LaUTe4 [P4mm]; DFT (r2SCAN); conventional cell volume 189.2 Å³; number of formula units Z 1